DFT results

Au (111)/LaScO3 (001) interface by r2SCAN+rVV10 (remark: this method failed a lab check: a work of adhesion's change between two substrates) -> interface separation energy 0.86 J/m^2, adhesion work (no more than twice the surface energy of the metal) 0.86 J/m^2, wetting angle θ 107 degrees
CrMnCoGe [No. 216] by DFT-r2SCAN -> colour parameter L* 80, a* -5, b* coordinate in CIELAB colour space 6, C* (CIELAB color) 7